First-principles data

PBEsol, with HSE06's band energies gives rutile GeO2 an acoustic phonons' share of the electrons' resistance, to the nearest 5% of 5 %, a momentum relaxation time of electrons of 65 fs, an electron mobility from full matrix elements, along the best axis of 510 cm²/(V s), a size of the Seebeck coefficient with 10¹⁸ electrons per cm³, by that model of 270 μV/K, an electrons' density-of-states mass on HSE06's bands of 0.27 mₑ and an electron mobility in the basal plane, where the crystal is tetragonal, trigonal or hexagonal of 360 cm²/(V s).